Computed values

Formula; Symmetry; Functional; Result
CrMoSi4; C2/m, #12; r2SCAN; "hull distance 24 meV per atom; cohesive energy (E_coh) 4.98 eV atom⁻¹; density of states at the Fermi level 0.07 per eV per atom; bare linear specific-heat coefficient γb 0.96 mJ/(mol K²); crystal density 5.75 g/cm^3"
SrMg3Pd; P21/m; r2SCAN; "hull distance 57 meV per atom; cohesive energy (E_coh) 2.52 eV atom⁻¹; density of states at the Fermi level 0.45 per eV per atom; bare linear specific-heat coefficient γb 5.30 mJ/(mol K²); crystal density 3.56 g/cm^3"
Al5Mg12Ba2; R-3m, #166; r2SCAN; "hull distance 35 meV per atom; cohesive energy (E_coh) 2.32 eV atom⁻¹; density of states at the Fermi level 0.31 per eV per atom; bare linear specific-heat coefficient γb 14.1 mJ/(mol K²); crystal density 2.56 g/cm^3"
Ga3PtSr2; P-6m2, #187; r2SCAN; "hull distance 21 meV per atom; cohesive energy (E_coh) 3.70 eV atom⁻¹; density of states at the Fermi level 0.59 per eV per atom; bare linear specific-heat coefficient γb 8.34 mJ/(mol K²); crystal density 6.40 g/cm^3; formation enthalpy with spin-orbit coupling -0.727 eV atom⁻¹"
InPd8Se2; Cm, #8; r2SCAN; "hull distance 59 meV per atom; cohesive energy (E_coh) 3.94 eV atom⁻¹; density of states at the Fermi level 0.44 per eV per atom; bare linear specific-heat coefficient γb 11.4 mJ/(mol K²); crystal density 10.45 g/cm^3"
La4GeP2Se; P2/m, #10; r2SCAN+rVV10; "hull distance 18 meV per atom; cohesive energy (E_coh) 5.60 eV atom⁻¹; density of states at the Fermi level 0.16 per eV per atom; bare linear specific-heat coefficient γb 2.96 mJ/(mol K²); crystal density 5.61 g/cm^3"
Al2Ga3La3; Cmcm, #63; r2SCAN; "hull distance 46 meV per atom; cohesive energy (E_coh) 4.08 eV atom⁻¹; density of states at the Fermi level 0.59 per eV per atom; bare linear specific-heat coefficient γb 11.04 mJ/(mol K²); crystal density 5.51 g/cm^3"
Au3SrSi2; C2/m, #12; r2SCAN; "hull distance 78 meV per atom; cohesive energy (E_coh) 3.99 eV atom⁻¹; density of states at the Fermi level 0.37 per eV per atom; bare linear specific-heat coefficient γb 5.16 mJ/(mol K²); crystal density 10.08 g/cm^3; formation enthalpy with spin-orbit coupling -0.442 eV atom⁻¹"
Ba3RhPt6B2; R-3m; r2SCAN; "hull distance 76 meV per atom; cohesive energy (E_coh) 5.51 eV atom⁻¹; density of states at the Fermi level 0.39 per eV per atom; bare linear specific-heat coefficient γb 11.0 mJ/(mol K²); crystal density 12.83 g/cm^3; formation enthalpy with spin-orbit coupling -0.646 eV atom⁻¹"
AlCr6P; Pm-3, #200; r2SCAN; "hull distance 164 meV per atom; cohesive energy (E_coh) 3.55 eV atom⁻¹; density of states at the Fermi level 0.60 per eV per atom; bare linear specific-heat coefficient γb 11.20 mJ/(mol K²); crystal density 6.51 g/cm^3"
OsZrGe; P-62m, #189; r2SCAN; "hull distance 21 meV per atom; cohesive energy (E_coh) 6.58 eV atom⁻¹; density of states at the Fermi level 0.44 per eV per atom; bare linear specific-heat coefficient γb 3.15 mJ/(mol K²); crystal density 11.79 g/cm^3; formation enthalpy with spin-orbit coupling -0.678 eV atom⁻¹"
ordered La3In0.75Al0.25; P4/mmm, #123; r2SCAN; "hull distance 15 meV per atom; cohesive energy (E_coh) 3.97 eV atom⁻¹; density of states at the Fermi level 1.32 per eV per atom; bare linear specific-heat coefficient γb 12.48 mJ/(mol K²); crystal density 6.55 g/cm^3"
Pu2PaCs3S6; C2/m, #12; r2SCAN+rVV10; "hull distance 0.0 meV per atom; cohesive energy (E_coh) 4.82 eV atom⁻¹; density of states at the Fermi level 0.68 per eV per atom; bare linear specific-heat coefficient γb 19.3 mJ/(mol K²); crystal density 6.02 g/cm^3; formation enthalpy with spin-orbit coupling -1.880 eV atom⁻¹"
AuGeSi; Pmm2, #25; r2SCAN; "hull distance 84 meV per atom; cohesive energy (E_coh) 3.91 eV atom⁻¹; density of states at the Fermi level 0.17 per eV per atom; bare linear specific-heat coefficient γb 1.17 mJ/(mol K²); crystal density 7.28 g/cm^3; formation enthalpy with spin-orbit coupling 0.076 eV atom⁻¹"
Zn6Ag5Sc; Immm, #71; r2SCAN; "hull distance 68 meV per atom; cohesive energy (E_coh) 2.35 eV atom⁻¹; density of states at the Fermi level 0.33 per eV per atom; bare linear specific-heat coefficient γb 9.4 mJ/(mol K²); crystal density 8.44 g/cm^3"
CuTlRb2F6; Fm-3m, #225; r2SCAN; "hull distance 55 meV per atom; cohesive energy (E_coh) 3.63 eV atom⁻¹; density of states at the Fermi level 0.04 per eV per atom; bare linear specific-heat coefficient γb 1.0 mJ/(mol K²); crystal density 5.50 g/cm^3; formation enthalpy with spin-orbit coupling -2.335 eV atom⁻¹"
Zn6Cu5Pt; Immm, #71; r2SCAN; "hull distance 14 meV per atom; cohesive energy (E_coh) 3.03 eV atom⁻¹; density of states at the Fermi level 0.26 per eV per atom; bare linear specific-heat coefficient γb 7.2 mJ/(mol K²); crystal density 9.79 g/cm^3; formation enthalpy with spin-orbit coupling -0.189 eV atom⁻¹"
BiNiZr2; P21/m, #11; r2SCAN; "hull distance 81 meV per atom; cohesive energy (E_coh) 4.99 eV atom⁻¹; density of states at the Fermi level 0.66 per eV per atom; bare linear specific-heat coefficient γb 6.28 mJ/(mol K²); crystal density 8.96 g/cm^3; formation enthalpy with spin-orbit coupling -0.388 eV atom⁻¹"
MnCrP2; P21/m, #11; r2SCAN; "hull distance 16 meV per atom; cohesive energy (E_coh) 3.92 eV atom⁻¹; density of states at the Fermi level 0.43 per eV per atom; bare linear specific-heat coefficient γb 4.00 mJ/(mol K²); crystal density 4.88 g/cm^3"
Pd12CrSb3; P4/mmm, #123; r2SCAN; "hull distance 38 meV per atom; cohesive energy (E_coh) 4.09 eV atom⁻¹; density of states at the Fermi level 0.30 per eV per atom; bare linear specific-heat coefficient γb 11.2 mJ/(mol K²); crystal density 11.05 g/cm^3; formation enthalpy with spin-orbit coupling -0.316 eV atom⁻¹"
PdSrLiP2; I-4m2, #119; r2SCAN; "hull distance 0.0 meV per atom; cohesive energy (E_coh) 3.84 eV atom⁻¹; density of states at the Fermi level 0.23 per eV per atom; bare linear specific-heat coefficient γb 2.70 mJ/(mol K²); crystal density 4.97 g/cm^3"
Ru4Cu3NdO12; Im-3, #204; r2SCAN; "hull distance 14 meV per atom; density of states at the Fermi level 0.37 per eV per atom; bare linear specific-heat coefficient γb 17.4 mJ/(mol K²); crystal density 7.46 g/cm^3; non-4f contribution to the total magnetic moment 4 μB per formula unit"
OsRuK2P2; P-4m2, #115; r2SCAN+rVV10; "hull distance 0.0 meV per atom; cohesive energy (E_coh) 4.56 eV atom⁻¹; density of states at the Fermi level 0.36 per eV per atom; bare linear specific-heat coefficient γb 5.16 mJ/(mol K²); crystal density 4.40 g/cm^3; formation enthalpy with spin-orbit coupling -0.516 eV atom⁻¹"
Mg2NiAu; P4/mmm; r2SCAN; "hull distance 87 meV per atom; cohesive energy (E_coh) 3.20 eV atom⁻¹; density of states at the Fermi level 0.43 per eV per atom; bare linear specific-heat coefficient γb 4.04 mJ/(mol K²); crystal density 8.08 g/cm^3; formation enthalpy with spin-orbit coupling -0.334 eV atom⁻¹"